Simulation summary

Calculations on LiSn3 (F-43m, #216) (element: Li) with PBEsol, harmonic yield a ratio of upper to lower edge frequency of the lowest phonon band gap (PBEsol, 1 if no gap) of 1.11, an E_ZPE from PBEsol phonons of 26.3 meV/atom, a phonon entropy at 298 K calculated with the PBEsol functional of 163.2 J/(mol K), a PBEsol lithium phonon band center of 252 cm-1, a Li-sublattice mean force constant with the PBEsol functional of 30 N/m and a one-dimensional root mean square displacement of lithium atoms at 0 K (PBEsol) of 0.1062 Å.